formula  symmetry  case  functional  remark  result
PtBaF  R-3m, #166  -  HSE06 + spin-orbit coupling  -  600 K intrinsic carrier concentration 8.2e+16 cm^-3; 900 K intrinsic carrier concentration 1.6e+18 cm^-3
Gd3GaN  Pm-3m  -  r²SCAN  -  magnetic moment per atom 4.37 μB per atom
BaSr3AsSbBr2  Pm  -  HSE  -  calculated bandgap energy 1.75 eV
ordered W1.5Mo3.5Ta  Immm, #71  -  EAM (force field)  -  cell volume per atom 16.1 Å3/atom
RaMn(AsO4)2  C2/m  -  r2SCAN+U  -  As–O nearest-neighbor distance 1.66 Å; Mn–O nearest-neighbor distance 1.86 Å; Ra–O nearest-neighbor distance 2.84 Å
TiAl3-type InPd3  -  under an applied pressure of 7.5 GPa  GGA-PBEsol  -  cell volume per atom 15.0 Å3/atom
Hf5TiZn4  P4/mmm  -  r²SCAN  -  absolute local spin moment on Ti including SOC 1.22 μB
Al4Au3Ca2Si2  Cmmm, #65  (110) surface, 4.1 Å thick  r²SCAN  doubtful  density of electronic states g(E) within roughly 0.2 eV on either side of the Fermi level 0.410 states/eV per atom
Pd3Li4KF12  Im-3, #204  -  r²SCAN  may be too low, without LO-TO splitting  upper limit of the phonon spectrum 555 cm⁻¹
C2H4Ba2F2O6S2  P21/c, #14  -  r2SCAN+rVV10  -  hole effective mass along [010] 6.3 m_0; hole eff. mass (2° from c) 7.0 m_0
TaNi2Ru  P4/mmm  -  r²SCAN  -  small-sphere absorption in water over the 400–700 nm range 8.4 μm²/μm³; small-sphere absorption in water over the 700–1350 nm range 2.3 μm²/μm³
AgIrSr2C  P4/mmm, #123  -  r²SCAN  -  cell volume per atom 23.4 Å3/atom
molybdenite (MoS2)  P63/mmc, #194  P-vacancy pair (P_S–V_Mo)  r²SCAN  P_S–v_Mo(+1) can rearrange into a lower defect; P_S–v_Mo(0) can rearrange into a lower defect; P_S–v_Mo can rearrange into a lower defect; at or just beyond a band edge in HSE06  transition level ε(+1/0) measured from the VBM -0.23 eV
WTiN2  P4/mmm, #123  -  r²SCAN  -  cell volume per atom 9.8 Å3/atom
SnZn3Pt4Sr2  P-4m2, #115  -  r²SCAN  -  partial DOS of Sr 4d states at E_F per eV and Sr atom 0.31; partial DOS of Pt 5d states at E_F per eV and Pt atom 0.19; partial DOS of Zn 3d states at E_F per eV and Zn atom 0.008; partial DOS of Sn 5s states at E_F per eV and Sn atom 0.058; partial DOS of Sn 5p states at E_F per eV and Sn atom 0.63
LaGeTe3  P21/c, #14  -  r2SCAN+rVV10  -  conduction-band effective mass 0.66 m_0